La3ZnAl2 [P-3m1] was studied in r²SCAN, where its ρλ figure of merit along the worst transport axis equals 26.7 ×10⁻¹⁶ Ω m².
Within r²SCAN, NiCu5Ga2 [Pbam] is found to have a ρλ figure of merit along the worst transport axis of 9.28 ×10⁻¹⁶ Ω m².